First-principles data

NaLiBe<sub>2</sub>F<sub>6</sub> (C2/c) was studied in r2SCAN+rVV10, where its formation energy equals -3.41 eV per atom.